Calculated properties

- RhAl2Cu2 (space group P4/m): PET-MAD-S 1.6 (machine-learned potential) (remark: doubtful: it relaxed to a cell whose proportions differ from the given one's by over 8%) conventional cell volume 127.6 Å³, number of formula units Z 2
- SnSi3C2Ge2 (space group Cm): GFN1-xTB (tight binding) conventional cell volume (16 atoms) 270.9 Å³
- BeCl2 (space group I-43m): r2SCAN conventional cell volume 7964 Å³, number of formula units Z 36
- Y3Mg3IrPtCu (space group P-6): r2SCAN conventional cell volume (Z = 1) 188.1 Å³, volume per atom 20.90 Å³
- Pt4AgAuIn2 (space group P4/mmm): LDA conventional cell volume 127.6 Å³, number of formula units Z 1, volume per atom 15.95 Å³
- SnMoS4 (space group R3m): vdW-DF3-opt1 conventional cell volume (hexagonal axes, Z = 3) 355.9 Å³
- rock-salt InN (space group Fm-3m): MS2 conventional cell volume 100.7 Å³, number of formula units Z 4
- monoclinic Sr2CaWO6: r2SCAN+D4 conventional cell volume (Z = 2) 275.4 Å³
- α-CF4 (space group C2/c): PBEsol+D3(BJ) conventional cell volume (Z = 4) 239.0 Å³
- CaHgBi (space group F-43m): PBEsol conventional cell volume (Z = 4) 364.0 Å³
- CsNa5Bi2 (space group P3m1): LDA conventional cell volume 272.4 Å³, number of formula units Z 1
- bcc Fe (space group Im-3m): r2SCAN conventional cell volume 23.62 Å³, number of atoms in the cell 2, volume per atom 11.81 Å³